Simulation summary

We ran r2SCAN+U on InMn₃Cs₂F₁₂ (R3̄m) and found that its ηQ(In) is 0.00, its magnitude of the In quadrupole coupling constant is 69.7 MHz and its highest nuclear quadrupole resonance frequency of indium is 11.6 MHz. When ZnPt₃Ta₂ (P4/mmm) is calculated with r2SCAN, the ηQ(Ta) is 0.00. When LaAu2GeSi (I4mm) is calculated with r2SCAN, the ηQ(La) is 0.00, the electric field gradient Vzz at Ge is 3.32 ×10²¹ V/m² and the ηQ(Ge) is 0.00. We ran r2SCAN+rVV10 on K2TcCl6 (Fm-3m) and found that its ηQ(Cl) is 0.01, its magnitude of the Cl quadrupole coupling constant is 27.1 MHz and its highest nuclear quadrupole resonance frequency of chlorine is 13.5 MHz. We ran r2SCAN on PdLi₂H₂ (I4/mmm) and found that its ηQ(H) is 0.00, its magnitude of the H quadrupole coupling constant is 0.067 MHz and its highest nuclear quadrupole resonance frequency of hydrogen is 0.051 MHz. When La2Pt6Si (P-3m1) is calculated with r2SCAN, the ηQ(La) is 0.00, the electric field gradient Vzz at Si is -2.55 ×10²¹ V/m² and the ηQ(Si) is 0.00. When VLiS₂ (P3̄m1) is calculated with r2SCAN, the ηQ(S) is 0.72, the magnitude of the S quadrupole coupling constant is 2.81 MHz and the highest nuclear quadrupole resonance frequency of sulfur is 1.52 MHz. When VLiRb₂F₆ (Fm3̄m) is calculated with r2SCAN+U, the ηQ(V) is 0.00, the magnitude of the V quadrupole coupling constant is 10.6 MHz, the highest nuclear quadrupole resonance frequency of vanadium is 2.26 MHz, the electric field gradient Vzz at F is 6.84 ×10²¹ V/m² and the ηQ(F) is 0.30. When Pt₂Rh₄Sc₂B (I4/mmm) is calculated with r2SCAN, the ηQ(B) is 0.00, the magnitude of the B quadrupole coupling constant is 0.151 MHz and the highest nuclear quadrupole resonance frequency of boron is 0.076 MHz. When cubic spinel Zn2GeO4 (Fd-3m) is calculated with r2SCAN, the ηQ(O) is 0.00, the magnitude of the O quadrupole coupling constant is 6.82 MHz and the highest nuclear quadrupole resonance frequency of oxygen is 2.05 MHz.